Calculated properties

Formula & Symmetry & Case & Method & Remark & Result \\
\hline
cubic AlMoTi2 & Fm-3m & - & r²SCAN & - & dip position in the reflection spectrum 420 nm; reflectivity at the dip 51 % \\
trigonal Zn3CdS3Te & P3m1 & uniaxial strain ∥ [1-100]: +1.5% & PBEsol & - & lowest zone-center optical phonon frequency (negative if imaginary) 36.75 1/cm \\
rhombohedral BeRb2Cs2AsP & R3m & (0001) in-plane biaxial strain of +1.5% & PBEsol & doubtful & static k value 9 \\
orthorhombic Ti4ScN6 & Cmcm & - & r²SCAN & - & γ (most stable face and termination, N-rich limit) 1.52 J m⁻² \\
rhombohedral Ti8C3N5 & R-3m & - & r²SCAN & - & compression modulus 285 GPa \\
hexagonal BiHf4SbAs2 & P-6m2 & - & r²SCAN & - & product of resistivity and electron mean free path along the least favourable axis 62.6 ×10⁻¹⁶ Ω m² \\
monoclinic C20H28MnNa2O26 & C2/m & - & HSE06 & - & calculated bandgap 2.6 eV \\
monoclinic Co3FrO6 & C2/m & - & r²SCAN+U & - & average Bader charge of Fr 0.93 e; average Bader charge of Co 1.62 e; average Bader charge of O -0.96 e \\